Computed values

compound & space group & method & result \\
\hline
Y2P & Pnma & r2SCAN meta-GGA & (ρλ)_max (worst transport axis) 32.8 ×10⁻¹⁶ Ω m² \\
RhInGa & Pnma, #62 & r2SCAN meta-GGA & (ρλ)_max (worst transport axis) 23.5 ×10⁻¹⁶ Ω m² \\
SrPdZnSn$_{2}$ & P4/nmm, #129 & r2SCAN meta-GGA & (ρλ)_max (worst transport axis) 29.4 ×10⁻¹⁶ Ω m² \\
Sr3Ga3Al2 & Pnma & r2SCAN meta-GGA & (ρλ)_max (worst transport axis) 52.9 ×10⁻¹⁶ Ω m² \\
MnPdAl$_{2}$ & P4/mmm, #123 & r2SCAN meta-GGA & (ρλ)_max (worst transport axis) 10.7 ×10⁻¹⁶ Ω m²; spin polarization P of the electric current 40 % \\
La$_{2}$RuRh$_{3}$As$_{4}$ & P$\bar{4}$m2, #115 & r2SCAN meta-GGA & (ρλ)_max (worst transport axis) 66.6 ×10⁻¹⁶ Ω m² \\
BaPd$_{3}$AsP & Cmcm, #63 & r2SCAN meta-GGA & (ρλ)_max (worst transport axis) 42.5 ×10⁻¹⁶ Ω m² \\
Sn$_{4}$As$_{2}$P & I$\bar{4}$2m, #121 & r2SCAN+rVV10 & (ρλ)_max (worst transport axis) 23.4 ×10⁻¹⁶ Ω m² \\
Sc$_{5}$ZrRu$_{4}$ & P4/mmm, #123 & r2SCAN meta-GGA & (ρλ)_max (worst transport axis) 18.3 ×10⁻¹⁶ Ω m²; spin polarization P of the electric current 1 % \\
PtZn$_{2}$Ga & P6$_{3}$/mmc, #194 & r2SCAN meta-GGA & (ρλ)_max (worst transport axis) 26.3 ×10⁻¹⁶ Ω m² \\
SrZn$_{4}$Si$_{3}$ & P4/mmm, #123 & r2SCAN meta-GGA & (ρλ)_max (worst transport axis) 26.6 ×10⁻¹⁶ Ω m² \\
Y$_{5}$Al$_{3}$ & I4/mcm, #140 & r2SCAN meta-GGA & (ρλ)_max (worst transport axis) 59.5 ×10⁻¹⁶ Ω m²; spin polarization P of the electric current 11 % \\
TiNi$_{2}$Pt & Cmcm, #63 & r2SCAN meta-GGA & (ρλ)_max (worst transport axis) 74.9 ×10⁻¹⁶ Ω m² \\
La$_{2}$RhCu$_{3}$Sb$_{4}$ & P$\bar{4}$m2, #115 & r2SCAN meta-GGA & (ρλ)_max (worst transport axis) 33.6 ×10⁻¹⁶ Ω m² \\
ZrAu$_{4}$ & I4/m, #87 & r2SCAN meta-GGA & (ρλ)_max (worst transport axis) 28.4 ×10⁻¹⁶ Ω m² \\
Cu & P6/mmm & r2SCAN meta-GGA & (ρλ)_max (worst transport axis) 7.57 ×10⁻¹⁶ Ω m² \\
TiFeAs & P$\bar{6}$2m, #189 & r2SCAN meta-GGA & (ρλ)_max (worst transport axis) 54.8 ×10⁻¹⁶ Ω m² \\
Pd$_{5}$Ag & Pmmn, #59 & r2SCAN meta-GGA & (ρλ)_max (worst transport axis) 10.5 ×10⁻¹⁶ Ω m²; spin polarization P of the electric current 28 % \\
La$_{2}$NiRu$_{2}$ & Immm, #71 & r2SCAN meta-GGA & (ρλ)_max (worst transport axis) 28.9 ×10⁻¹⁶ Ω m² \\
Ca$_{2}$Ni$_{2}$Sn$_{3}$ & C2/m, #12 & r2SCAN meta-GGA & (ρλ)_max (worst transport axis) 21.9 ×10⁻¹⁶ Ω m² \\
Nb$_{6}$O$_{13}$ & C2/m, #12 & r2SCAN meta-GGA & (ρλ)_max (worst transport axis) 246 ×10⁻¹⁶ Ω m² \\
VCr$_{2}$Pd$_{9}$ & P4/mmm, #123 & r2SCAN meta-GGA & (ρλ)_max (worst transport axis) 24.1 ×10⁻¹⁶ Ω m²; spin polarization P of the electric current 6 % \\
Zr$_{5}$Ga$_{2}$Sn$_{2}$ & Cmce, #64 & r2SCAN meta-GGA & (ρλ)_max (worst transport axis) 55.1 ×10⁻¹⁶ Ω m² \\
Zr3IrPd & Cmcm & r2SCAN meta-GGA & (ρλ)_max (worst transport axis) 17.7 ×10⁻¹⁶ Ω m² \\